Calculated properties

Within optB88-vdW, chalcopyrite ZnSnN2 in I-42d is found to have a conventional cell volume (Z = 4) of 222.4 Å³ and a volume per atom of 13.90 Å³. Ba2VO4 in I4/mmm was studied in HSE06, where its conventional cell volume equals 210.6 Å³ and its number of atoms in the cell equals 14. Within HSE06, Ca2Ni3As in R-3m is found to have a conventional cell volume (hexagonal axes) of 287.3 Å³ and a number of atoms in the cell of 18. Within r2SCAN+U+rVV10, CaMnSn2Br8 in P2/m is found to have a conventional cell volume (Z = 1) of 380.2 Å³ and a volume per atom of 31.68 Å³. AlB2-type NbB2 was studied in r²SCAN, where its conventional cell volume (3 atoms) equals 27.70 Å³. Within PBE, WMo6 in C2/m is found to have a conventional cell volume of 222.1 Å³ and a number of formula units Z of 2. RbScMo2O8 in P-3m1 was studied in r²SCAN, where its conventional cell volume equals 220.9 Å³ and its number of formula units Z equals 1. Within PBE, Zn2GaAl2InO8 in C2/m is found to have a conventional cell volume of 304.9 Å³ and a number of formula units Z of 2. Y3NiAl3TiO12 in Ia-3 was studied in r²SCAN, where its conventional cell volume equals 1805 Å³ and its number of formula units Z equals 8. ZnTiN2 in I-42d was studied in r²SCAN, where its conventional cell volume equals 191.2 Å³, its number of atoms in the cell equals 16 and its volume per atom equals 11.95 Å³. Within r2SCAN+D3(BJ), La2Pt4ZnAg3 in C222 is found to have a conventional cell volume (Z = 2) of 402.0 Å³. Within PBE, Dy2V3Ir in P63/mmc is found to have a conventional cell volume of 218.0 Å³ and a number of atoms in the cell of 12. BaMn3NiAs3 in P4/nmm was studied in r²SCAN, where its conventional cell volume (Z = 2) equals 323.5 Å³ and its volume per atom equals 20.22 Å³. Within PBE, BeNb2O4 in Pmc21 is found to have a conventional cell volume (Z = 2) of 150.9 Å³. Within HSE06, BaPdSn2 in Cmcm is found to have a conventional cell volume (16 atoms) of 446.2 Å³. Within PBEsol, Pd2Si in Fm-3m is found to have a conventional cell volume (12 atoms) of 180.9 Å³.